DFT results

compound, space group, theory, radius of the exciton by the Wannier-Mott model [Å], binding energy of the exciton by the Wannier-Mott model [eV]
HgNa4P2, R-3m, the Wannier-Mott model (on r2SCAN's masses and permittivity), 12.3, 0.114